Simulation summary

1. B1 PbTe: vdW-DF-cx Γ-point TO mode frequency 46.5 cm^-1; vs observed: zone-centre TO phonon 1 THz (low wavevector limit, neutron diffraction)
2. ZnTe [F-43m]: AM05 Γ-point TO mode frequency 177 cm^-1; vs observed: zone-centre TO phonon 177 cm⁻¹ (zincblende, bulk sample)
3. monoclinic ZnWO4 [P2/c, No. 13]: revPBE+D3 (remark: the highest polar mode's) Γ-point TO mode frequency 835 cm^-1
4. scheelite-type BaWO4 [I41/a]: LDA (remark: the highest polar mode's) Γ-point TO mode frequency 813 cm^-1